Simulation summary

rev-vdW-DF2 run on monoclinic Na2 Pd1 S1 Te1 (space group Cm) finished: unit-cell volume (10 atoms) = 243.4 Å³
GAM run on zircon-type YVO₄ finished: volume of the conventional unit cell = 329.2 Å³, number of formula units Z = 4, volume per atom = 13.72 Å³
DFT (r2SCAN) run on Ba4TiSn3Si12O36 (space group P312) finished: unit-cell volume (56 atoms) = 773.4 Å³, volume per atom = 13.81 Å³
DFT (r2SCAN) run on orthorhombic As1 In3 P2 (space group Imm2) finished: cell volume V = 319.6 Å³, number of atoms in the cell = 12
MACE-MPA-0 (machine-learned potential) run on cubic Mg1 O1 Zr3 (space group Pm3̄m) finished: unit cell volume = 92.74 Å³, number of atoms in the cell = 5
r2SCAN+U run on hexagonal Cs1 F4 Ni1 (space group P6̄2m) finished: unit cell volume (18 atoms) = 294.8 Å³, volume per atom = 16.38 Å³
r2SCAN+rVV10 run on rhombohedral F6 Ge1 Ti1 (space group R3̄) finished: unit cell volume (hexagonal axes) = 326.4 Å³, number of atoms in the cell = 24, volume per atom = 13.60 Å³
hybrid DFT (HSE06) run on MgSc2Pd3 (space group P4/mmm) finished: unit cell volume (Z = 1) = 104.3 Å³
AM05 run on hexagonal Au1 In1 (space group P6₃/mmc) finished: cell volume V = 87.65 Å³, number of formula units Z = 2, volume per atom = 21.91 Å³
DFT (r2SCAN) run on thortveitite-type Lu₂Si₂O₇ finished: volume of the conventional unit cell = 277.5 Å³, number of formula units Z = 2
hybrid DFT (HSE06) run on rhombohedral Ga1 In1 N2 (space group R3m) finished: unit cell volume (hexagonal axes) = 321.4 Å³, number of formula units Z = 6, volume per atom = 13.39 Å³
DFT (LDA) run on tetragonal Be2 Pt2 Y1 (space group I4/mmm) finished: conventional cell volume (10 atoms) = 143.9 Å³, volume per atom = 14.39 Å³